DFT results

Within r2SCAN+SOC, positive charge carriers (holes) in α-thorium tetrachloride is found to have a thermopower S with 1e+18 carriers/cm³ at 300 K of 497 μV/K, a thermopower S with 1e+19 carriers/cm³ at 300 K of 302 μV/K, a thermopower S with 1e+20 carriers/cm³ at 300 K of 129 μV/K and a thermopower S with 1e+21 carriers/cm³ at 300 K of 50 μV/K.
Within HSE06+SOC, positive charge carriers (holes) in Ca2Ga2SiO6(OH)2 [I-42m] (remark: The holes are so heavy that they may hop rather than move in bands, which the calculation assumes) is found to have a thermopower S with 1e+18 carriers/cm³ at 300 K of 785 μV/K, a thermopower S with 1e+19 carriers/cm³ at 300 K of 586 μV/K, a thermopower S with 1e+20 carriers/cm³ at 300 K of 387 μV/K and a thermopower S with 1e+21 carriers/cm³ at 300 K of 184 μV/K.